- AlRb6As3 in P21/m: r²SCAN+rVV10 shifted to the HSE06 gap computed absorption edge offset above E_g 0.48 eV, direct absorption onset at α = 10 μm⁻¹ 2.07 eV, α_dir(589 nm) 12 per μm, ideal solar conversion efficiency of a 0.5 micron thick PV cell without phonon-assisted absorption 19.9 %
- B-terminated Ta2B(001) (CuAl2 type) covered by Mg(0001): r²SCAN+rVV10 work of separation (WoS) 2.45 J/m², W_adh (upper limit 2 × metal surface energy) 1.33 J/m², Young–Dupré contact angle 0 degrees, equilibrium interface separation d_eq 1.68 Å